First-principles data

Within r²SCAN + spin-orbit coupling, hole carriers in SnZnCu2Se2S2 (Fmm2) (remark: The undoped crystal's own electrons and holes change the coefficient by 10 μV/K or more up to 10¹⁸ per cm³ at 300 K, up to 10¹⁹ at 600 K and up to 10²⁰ at 900 K, and the second set's often at heavier doping and lower temperature too. Those values, of which some even have their sign reversed, hang on the gap, and on giving electrons and holes the same relaxation time. r2SCAN usually makes a gap too narrow. HSE06 gives these bands a gap of 0.82 eV) is found to have a thermopower S with 1e+18 carriers/cm³ at 600 K of -68 μV K⁻¹, a thermopower S with 1e+19 carriers/cm³ at 600 K of 175 μV K⁻¹, a thermopower S with 1e+20 carriers/cm³ at 600 K of 257 μV K⁻¹ and a thermopower S with 1e+21 carriers/cm³ at 600 K of 124 μV K⁻¹.

In2AgY6 (P42/mnm) was studied in r2SCAN, where its magnetization equals 0.062 T.

Within r2SCAN, Cu2TeS (P-4m2) is found to have a g(E_F) of 0.57 per eV per atom.

AgBa3Te2O9 (P-3m1) was studied in r2SCAN, where its n(Ag 4d) per atom summed over filled states equals 9.7, its normalized first moment of the occupied Ag 4d projected density of states about E_F equals -2.80 eV, its n(Ba 5p) per atom summed over filled states equals 5.9, its normalized first moment of the occupied Ba 5p projected density of states about E_F equals -12.65 eV, its n(Te 5s) per atom summed over filled states equals 1.0 and its normalized first moment of the occupied Te 5s projected density of states about E_F equals -10.01 eV.

Within PET-OMAD-S (machine-learned potential), AlInPt2Ag4 (P-6m2) is found to have a volume per atom of 17.7 A^3/atom.

Rh2ScB2 (I4/mmm) was studied in r2SCAN, where its ω_p equals 5.42 eV, its √⟨v_F²⟩ equals 6.09 ×10⁵ m/s, its product of resistivity and mean free path equals 10.9 ×10⁻¹⁶ Ω m², its lowest free-carrier plasma energy equals 4.77 eV, its ħω_p (max) equals 6.53 eV and its figure of merit ρλ along the optimal transport axis equals 7.65 ×10⁻¹⁶ Ω m².

Within r2SCAN, Cr5AlS8 (F-43m) is found to have a Curie point T_c of 456 K, a T_MF of 658 K, a paramagnetic Curie–Weiss temperature of 648 K, a bandwidth of the spin-wave dispersion of 166 meV, a spin stiffness D of 180 meV Å² and an A_ex of 4.8 pJ/m.

Within r2SCAN, LaAs2P3 (P21/m) is found to have a volume per atom of 22.5 A^3/atom.

Within HSE06, NiNb2S5 (C2/m) is found to have a size of the largest magnetic moment inside any nickel atomic sphere of 0.92 Bohr magnetons and a size of the largest magnetic moment inside any niobium atomic sphere of 0.14 Bohr magnetons.

Interstitial Cl in amorphous Ga2O3 (mean over sites, Fermi level at the valence band's top, against Cl2 molecules) was studied in HSE06 (remark: this method failed its lab check; a learned potential made the glass), where its formation energy in charge state +1 equals 0.12 eV, its formation energy in charge state 0 equals 2.14 eV and its formation energy in charge state -1 equals 3.41 eV.

Ti(0001) on top of AlF3(10−10) was studied in r²SCAN+rVV10 (remark: the interface didn't stay intact; this method failed a lab check: a work of adhesion's change between two substrates), where its work of separation W_sep equals 1.69 J/m², its work of adhesion (limited to the metal's work of cohesion) equals 1.69 J/m² and its equilibrium wetting angle θ_eq equals 107 °.

In replacing Ge or Si at the interface between Si0.5Ge0.5 and the Si(001) substrate (incorporated dose: 1.69x10^14 at/cm2) was studied in r2SCAN (remark: the alloy is an ordered stand-in), where its E(impurity at interface) − E(impurity in bulk Si) equals -0.28 eV, its segregation energy from bulk Si0.5Ge0.5 equals 0.05 eV and its ΔE for impurity transfer (bulk Si → bulk Si0.5Ge0.5) equals -0.33 eV.

Within r2SCAN, RhFeAs (P21/m) is found to have a total magnetic moment per atom of 0.00 Bohr magnetons per atom.

SnRh4Ca4Si2GeN4 (Pm) was studied in PET-OMAD-S (machine-learned potential), where its Hill-averaged shear modulus G_H equals 41.32 GPa, its modulus of elasticity (Hill average) equals 110.2 GPa, its highest Γ-point phonon frequency of the simulation cell equals 925.9 cm-1, its mixing energy relative to Ca2Rh2SiGeN2 and Ca2Rh2SnSiN2 in the P21/m structure equals 2.591 meV atom⁻¹, its VRH Poisson's ratio equals 0.333 and its speed of sound (longitudinal, polycrystalline) equals 5.449 km/s.

RbKAgNbO4 (I-4) was studied in optB86b-vdW (remark: doubtful: it includes the strain energy of another functional's geometry), where its mixing energy relative to K2AgNbO4 and Rb2AgNbO4 in the I-4 structure equals 18.74 meV atom⁻¹.

AlZnIr2Co2Zr2 (P-4m2) was studied in r2SCAN, where its g(E_F) equals 0.29 per eV per atom.

A vacancy on the scandium sublattice paired with a fluorine substitutional on oxygen (V_Sc–F_O) in cubic Sc2O3 (Ia-3) was studied in PBE0 (remark: the host may rearrange around F_O–v_Sc(+1)), where its (+1/-2) transition level above the valence band equals 1.97 eV.

RbBrO4 (Pnma) was studied in r2SCAN, where its average net Bader charge per Rb atom equals 0.92 e, its average net Bader charge per Br atom equals 2.81 e and its average net Bader charge per O atom equals -0.93 e.

LaAu2ZnSi (I-4m2) was studied in r2SCAN, where its n(La 5d) per atom summed over filled states equals 2.3, its normalized first moment of the occupied La 5d projected density of states about E_F equals -2.55 eV, its n(La 4f) per atom summed over filled states equals 0.2, its normalized first moment of the occupied La 4f projected density of states about E_F equals -1.88 eV, its n(Au 5d) per atom summed over filled states equals 9.6 and its normalized first moment of the occupied Au 5d projected density of states about E_F equals -5.38 eV.

Within r²SCAN+rVV10, Cu2TlRbI4 (I222) is found to have an electron mass parallel to the b-axis of 1.8 m0, a m_e* along a of 2.2 m0 and an electron effective mass along c of 5.6 m0.

NiZrP2 (Pnma) was studied in r2SCAN, where its unsigned quadrupole coupling constant (QCC) of Ni equals 8.59 MHz and its highest ν_NQR(Ni) equals 4.32 MHz.

IrFe (Cm) was studied in r2SCAN, where its calculated energy band gap equals 0.00 eV.

Within r2SCAN, Rh6Fe5Ge (P2/m) is found to have a mean Fe Bader volume of 10.3 Å^3, a mean Rh Bader volume of 16.2 Å^3 and a mean Ge Bader volume of 12.2 Å^3.

Hf6C5O (C2/m) was studied in r2SCAN, where its n(Hf 5d) per atom summed over filled states equals 2.6, its normalized first moment of the occupied Hf 5d projected density of states about E_F equals -4.25 eV, its n(C 2p) per atom summed over filled states equals 3.4, its normalized first moment of the occupied C 2p projected density of states about E_F equals -3.56 eV, its n(O 2p) per atom summed over filled states equals 4.9 and its normalized first moment of the occupied O 2p projected density of states about E_F equals -6.70 eV.

Within r²SCAN+rVV10 shifted to the HSE06 gap, Pu2InRbBr8 (P2/m) is found to have a n_∞ of 1.85, an electronic contribution to the dielectric constant of 3.42, a real part of the complex refractive index at 589 nm of 1.91, a birefringence Δn at long wavelengths of 0.133, a birefringence Δn at 589 nm of 0.159 and a direct absorption onset at α = 1 μm⁻¹ of 2.82 eV.

Ge3SiC4 (P-6m2) was studied in rSCAN (remark: doubtful: it includes the strain energy of another functional's geometry), where its ΔH_f equals 0.67 eV/atom.

Al20V2La (Fd-3m) was studied in rVV10, where its ΔH_f equals -0.21 eV/atom.

Within vdW-DF-cx, Pt5Fe3Mn2 (P4/mmm) (remark: not the ground state) is found to have a near-Fermi-level density of states (DOS, window half-width ≈ 0.2 eV) of 0.753 states/eV per atom, a spin polarization near E_F of -25.72 % and a largest on-site spin moment of 3.665 Bohr magnetons.

In2Ni4Co2BC (I4/mmm) was studied in r2SCAN, where its volume per atom equals 11.5 A^3/atom.

Within r²SCAN+rVV10, Sn3Ag2Te4 (C2/m) is found to have an average phonon frequency of the Ag atoms of 80 cm-1, an average phonon frequency of the Sn atoms of 69 cm-1 and an average phonon frequency of the Te atoms of 89 cm-1.

Within r²SCAN+rVV10 and r²SCAN, Ca[B(OH)4]2·2H2O (P2/c) is found to have a conduction-band Fröhlich electron–phonon coupling constant of 2.35, a polaron binding energy E_pol (electron) of 192 meV, a polaron effective mass m*_p (electron) of 0.87 m0, a Fröhlich polaron coupling constant for holes of 6.46 and an effective longitudinal optical phonon frequency of 79 meV.

trigonal HfS2(0001) with a hexagonal MoSe2(0001) overlayer was studied in r²SCAN+rVV10, where its work of separation W_sep equals 0.29 J/m², its shortest interfacial contact distance equals 3.42 Å and its interfacial dipole equals -0.08 eV.